Calculated properties

A gallium-on-silicon substitution (Ga_Si) (5-fold site) in tetragonal YIrSi3 (I4mm, No. 107) (site fraction 1/15) was studied in r2SCAN+D3(BJ)+SOC, where its density of states within about 0.4 eV of the Fermi level equals 0.256 states/eV per atom.